DFT results

r2SCAN meta-GGA run on GaAl3N4 (Pmn21) finished: pressure dependence ∂νi/∂P of the highest-frequency vibration = 4.1 cm-1/GPa, mode gamma of the highest-energy phonon = 1.12, minimum mode Grüneisen parameter for frequencies at or above 50 cm-1 = -0.21, bulk modulus (K) = 207 GPa
r2SCAN+rVV10 run on Cs₃Tl₂Cl₉ (cesium nonachlorodithallate(III)) (R-3c) finished: pressure dependence ∂νi/∂P of the highest-frequency vibration = 9.9 cm-1/GPa, mode gamma of the highest-energy phonon = 0.66, minimum mode Grüneisen parameter for frequencies at or above 50 cm-1 = 0.52, bulk modulus (K) = 18 GPa
r2SCAN meta-GGA run on CaP3 (P-1) finished: pressure dependence ∂νi/∂P of the highest-frequency vibration = 4.4 cm-1/GPa, mode gamma of the highest-energy phonon = 0.51, minimum mode Grüneisen parameter for frequencies at or above 50 cm-1 = -0.5, bulk modulus (K) = 54 GPa
r2SCAN meta-GGA run on YIrSn (Pnma) finished: pressure dependence ∂νi/∂P of the highest-frequency vibration = 3.1 cm-1/GPa, mode gamma of the highest-energy phonon = 1.98, minimum mode Grüneisen parameter for frequencies at or above 50 cm-1 = 0.8, bulk modulus (K) = 126 GPa